Computed values

La4NS3Cl3 in P6_3mc was studied in r²SCAN (remark: signs depend on the cell's orientation), where its Pockels tensor component r33 (electronic part) equals -1.17 pm/V, its Pockels tensor component r13 (electronic part) equals 0.29 pm/V and its Pockels tensor component r51 (electronic part) equals 0.27 pm/V. Within r²SCAN, β-cadmium diphosphide (remark: signs depend on the cell's orientation) is found to have a Pockels tensor component r41 (electronic part) of 0.00 pm/V. wurtzite-stannite Cu2MgSiS4 was studied in r²SCAN (remark: signs depend on the cell's orientation), where its Pockels tensor component r33 (electronic part) equals 0.05 pm/V, its Pockels tensor component r13 (electronic part) equals -0.47 pm/V, its Pockels tensor component r23 (electronic part) equals -0.12 pm/V, its Pockels tensor component r42 (electronic part) equals -0.12 pm/V and its Pockels tensor component r51 (electronic part) equals -0.44 pm/V. monoclinic bismuth titanate was studied in r²SCAN (remark: signs depend on the cell's orientation), where its Pockels tensor component r33 (electronic part) equals -1.68 pm/V, its Pockels tensor component r23 (electronic part) equals -0.02 pm/V, its Pockels tensor component r13 (electronic part) equals -0.33 pm/V, its Pockels tensor component r42 (electronic part) equals -0.02 pm/V, its Pockels tensor component r51 (electronic part) equals -0.33 pm/V and its Pockels tensor component r62 (electronic part) equals -0.09 pm/V. MgZnO2 in P3m1 was studied in r²SCAN (remark: signs depend on the cell's orientation), where its Pockels tensor component r33 (electronic part) equals -2.37 pm/V, its Pockels tensor component r51 (electronic part) equals 0.85 pm/V, its Pockels tensor component r13 (electronic part) equals 0.84 pm/V and its Pockels tensor component r22 (electronic part) equals -0.55 pm/V. AgHgPS4 in Pc was studied in r²SCAN (remark: signs depend on the cell's orientation), where its Pockels tensor component r11 (electronic part) equals -3.65 pm/V, its Pockels tensor component r23 (electronic part) equals -3.50 pm/V, its Pockels tensor component r31 (electronic part) equals 1.89 pm/V, its Pockels tensor component r42 (electronic part) equals -3.32 pm/V, its Pockels tensor component r13 (electronic part) equals 2.54 pm/V and its Pockels tensor component r53 (electronic part) equals 1.86 pm/V. YAgSe2 in P2_12_12_1 was studied in r²SCAN (remark: signs depend on the cell's orientation), where its Pockels tensor component r63 (electronic part) equals 0.05 pm/V, its Pockels tensor component r41 (electronic part) equals 0.05 pm/V and its Pockels tensor component r52 (electronic part) equals 0.05 pm/V. Within r²SCAN, Cu3VTe2Se2 in Cmm2 (remark: signs depend on the cell's orientation) is found to have a Pockels tensor component r51 (electronic part) of -1.21 pm/V, a Pockels tensor component r33 (electronic part) of 0.92 pm/V, a Pockels tensor component r13 (electronic part) of -1.10 pm/V, a Pockels tensor component r42 (electronic part) of 0.19 pm/V and a Pockels tensor component r23 (electronic part) of 0.19 pm/V.